Simulation summary

compound & symmetry & case & theory & remark & result \\
\hline
ZrAuB (zirconium gold boride) & Cmcm, orthorhombic & - & r²SCAN & - & unscreened free-carrier plasma energy ħω_p 4.17 eV; lowest unscreened intraband plasma energy over electric-field directions 2.37 eV; lowest plasmon energy 15.70 eV; solar absorptance of an opaque sample 48 %; light transmittance τv of a 10 nm layer 28 %; width of the hyperbolic frequency range 0.01 eV \\
a-Ti–Bi–O (18.5 at.% Ti, 17.8 at.% Bi and 63.7 at.% O) & - & - & r2SCAN+rVV10 & a learned potential made the glass; this method failed its lab check; its conductivities tend to be low & Allen–Feldman thermal conductivity κAF at room temperature 0.730 W/(m K); thermal diffusivity κ/(ρc) at room temperature 0.315 mm²/s \\
Ag2Au6Sb & Cmmm & - & r²SCAN & - & mean Bader basin volume V_Bader of Ag 16.6 Å3; mean Bader basin volume V_Bader of Au 19.5 Å3; mean Bader basin volume V_Bader of Sb 19.1 Å3 \\
Ta-Pd-Cu compound Ta3PdCu & I4mm, tetragonal & (103)-oriented surface, outermost layer Cu, subsurface Pd and, on the other side, outermost layer Ta, subsurface Ta, Ta and Pd & r²SCAN & - & average surface energy 2.65 J/m²; average isotropic surface stress (positive = tensile) 2.1 N/m \\